Simulation summary

We ran r²SCAN+rVV10 on C$_6$H$_2$N$_3$Cl$_3$ [P2$_1$, monoclinic] and found that its average electron effective mass is 5.90 m_e.

When C$_2$HCl$_5$ [Pnma, orthorhombic] (under an applied pressure of 1.5 GPa) is calculated with r²SCAN+D4, the average electron effective mass is 2.04 m_e.

When Al$_4$PAsBiSb [Pm, monoclinic] is calculated with r2SCAN (remark: doubtful), the average electron effective mass is 0.17 m_e.

When LiNiSnO$_4$ (lithium nickel tin oxide) [Imma, orthorhombic] is calculated with r²SCAN+U, the average electron effective mass is 2.30 m_e.

We ran r2SCAN on CrW2TeO12 [P1] and found that its average electron effective mass is 3.90 m_e.

When Mg$_2$HgZnTe$_4$ (magnesium mercury zinc telluride) [P3m1, trigonal] is calculated with r2SCAN, the average electron effective mass is 0.10 m_e.

We ran r²SCAN+rVV10 on Ga$_2$GeBr$_8$ [C2/m, monoclinic] and found that its average electron effective mass is 0.72 m_e.

We ran r²SCAN+rVV10 on CsNiThSe$_3$ (cesium nickel thorium selenide) [P-1, triclinic] and found that its average electron effective mass is 8.10 m_e.

When TlSbF$_6$ [R-3m, rhombohedral] is calculated with r2SCAN, the average electron effective mass is 0.98 m_e.

We ran r²SCAN+rVV10 on C$_{16}$H$_{14}$N$_2$O$_4$Pb [C2/c, monoclinic] and found that its average electron effective mass is 6.00 m_e.

When C$_{17}$H$_{14}$NOP [P-1, triclinic] is calculated with r²SCAN+rVV10, the average electron effective mass is 5.30 m_e.

When MnNpTiO6 [P-31c] is calculated with r²SCAN+U, the average electron effective mass is 5.00 m_e.

When Mg3ZnO4 [Cmmm] is calculated with PBEsol, the average electron effective mass is 0.30 m_e.

When BaY$_2$Se$_4$ (barium yttrium selenide) [Cmcm, orthorhombic] is calculated with r²SCAN+rVV10, the average electron effective mass is 0.48 m_e.

When Ba4NpN5 [I4] is calculated with r2SCAN, the average electron effective mass is 4.90 m_e.

When Cs$_2$MnInCl$_6$ (cesium manganese indium chloride) [R-3m, rhombohedral] is calculated with r²SCAN+U+rVV10, the average electron effective mass is 0.46 m_e.